First-principles data

magnesium iron oxide MgFe2O4 (space group No. 166) / r²SCAN+U+rVV10 / conventional cell volume (hexagonal axes) 233.9 Å³ / number of formula units Z 3